DFT results

| Compound | Symmetry | Method | Result | measured |
|---|---|---|---|---|
| perovskite RbCoF3 | - | r2SCAN+U | mass per unit volume 4.77 g/cm3; decomposition energy (negative if stable) -27 meV per atom | density 4.76 g/cm³ (perovskite) |
| LiCoGe | P4/nmm | r2SCAN | mass per unit volume 5.25 g/cm3; decomposition energy (negative if stable) -2 meV per atom; atomisation energy per atom 3.62 eV atom⁻¹; electronic density of states at the Fermi level N(EF) 0.28 per eV per atom | - |
| ThMnRh2 | Fm-3m | r2SCAN | mass per unit volume 10.97 g/cm3; atomisation energy per atom 5.62 eV atom⁻¹; electronic density of states at the Fermi level N(EF) 0.51 per eV per atom | - |
| CaGe4Sb3Te2 | R-3m | r2SCAN | mass per unit volume 6.02 g/cm3; decomposition energy (negative if stable) 262 meV per atom; atomisation energy per atom 3.12 eV atom⁻¹; electronic density of states at the Fermi level N(EF) 0.36 per eV per atom | - |
| TiTaC2 | R-3m | r2SCAN | mass per unit volume 9.86 g/cm3; decomposition energy (negative if stable) 10 meV per atom; atomisation energy per atom 7.86 eV atom⁻¹; electronic density of states at the Fermi level N(EF) 0.28 per eV per atom | - |
| ZrO(CO3) | Amm2 | r2SCAN+rVV10 | mass per unit volume 4.76 g/cm3; decomposition energy (negative if stable) 145 meV per atom; atomisation energy per atom 6.63 eV atom⁻¹ | - |
| TiAs2O5 | Cc | r2SCAN+rVV10 | mass per unit volume 3.25 g/cm3; atomisation energy per atom 5.14 eV atom⁻¹ | - |
| Cu2HfI6 | P-3 | rev-vdW-DF2 | mass per unit volume 5.81 g/cm3; decomposition energy (negative if stable) 49 meV per atom | - |